Calculations on WMo3Se8 (space group P-6m2) (at 300 K) with r2SCAN+rVV10 yield a median velocity of phonons carrying heat along the best-conducting direction of 2.4 km/s and a median lifetime of heat-carrying phonons along the direction of highest thermal conductivity of 37 ps.
With r²SCAN, we obtain for Ru(TeO3)2 (space group #14) (at 600 kelvin) a median velocity of phonons carrying heat along the best-conducting direction of 1.7 km/s and a median lifetime of heat-carrying phonons along the direction of highest thermal conductivity of 7.0 ps.
With r2SCAN+rVV10, we obtain for rubidium silver vanadium selenide (Rb2AgVSe4) (space group #70) (at 300 kelvin) a median velocity of phonons carrying heat along the best-conducting direction of 1.1 km/s and a median lifetime of heat-carrying phonons along the direction of highest thermal conductivity of 3.3 ps.
Calculations on ordered ZrSe1.5S1.5 (space group #6) (at 300 kelvin) with r2SCAN+rVV10 yield a median group velocity of heat-carrying phonons along the direction of lowest thermal conductivity of 1.3 km/s and a median relaxation time of heat-carrying phonons along the lowest-κ direction of 79 ps.
Calculations on barium calcium aluminum phosphide (Ba2CaAl2P4) (space group #12) (at 300 kelvin) with r2SCAN+rVV10 yield a median group velocity of heat-carrying phonons along the direction of lowest thermal conductivity of 1.9 km/s and a median relaxation time of heat-carrying phonons along the lowest-κ direction of 22 ps.
Calculations on NbS2F2 (space group #2) (at 300 kelvin) with r2SCAN+rVV10 yield a median velocity of phonons carrying heat along the best-conducting direction of 3.6 km/s and a median lifetime of heat-carrying phonons along the direction of highest thermal conductivity of 17 ps.
With r²SCAN, we obtain for Ca3CuIrO6 (space group C2/c) (at 300 K) a median group velocity of heat-carrying phonons along the direction of lowest thermal conductivity of 2.0 km/s and a median relaxation time of heat-carrying phonons along the lowest-κ direction of 5.5 ps.
With r²SCAN, we obtain for potassium samarium palladium oxide (KSmPdO3) (space group #12) (at 300 kelvin) a median group velocity of heat-carrying phonons along the direction of lowest thermal conductivity of 1.7 km/s and a median relaxation time of heat-carrying phonons along the lowest-κ direction of 15 ps.